PBE force theorem, mean field gives Co4NiPt (P-6) (transition: Curie) a mean-field Curie temperature by the force theorem of 1593 K.